Formula; Space group; Case; Functional; Minimum vertical separation between the two lowest conduction bands near the CBM (HSE06) [eV]
hexagonal KNbS2; P6_3/mmc; carriers: electrons; a calculation of masses (PBEsol's bands fitted to HSE06's, without spin-orbit coupling); 0.00